rocksalt rubidium bromide in Fm-3m
functional: HSE06
cell volume: 339.2 Å³
number of atoms in the cell: 8

MoSi2-type Ti2Pd
functional: PBEsol
cell volume V (6 atoms): 93.08 Å³
volume per atom: 15.51 Å³